When Ca2Nb3O8 [C2/m] is calculated with r2SCAN, the stiffness coefficient c44 is 21.7 GPa, the stiffness coefficient c55 is 68.6 GPa, the stiffness coefficient c66 is 29.9 GPa, the stiffness coefficient c15 is -0.3 GPa, the stiffness coefficient c25 is -5.5 GPa and the stiffness coefficient c35 is -11.9 GPa.

We ran r2SCAN on TiNb6Mo3 [P2_1/m] and found that its electric field gradient (EFG) Vzz at titanium nuclei is 0.51 ×10²¹ V/m², its Ti-site field-gradient asymmetry parameter is 0.47, its magnitude of e²qQ/h at the Ti site is 3.05 MHz and its maximum titanium nuclear quadrupole resonance (NQR) frequency is 0.639 MHz.